LiRh in P$\bar{6}$m2 | r2SCAN (remark: the magnetic order is undecided) | net magnetic moment 0.00 μB per formula unit
Co$_3$Pd$_2$Pt$_2$ in I4/mmm | PBEsol (remark: another spin order may be lower) | net magnetic moment 6.40 μB per formula unit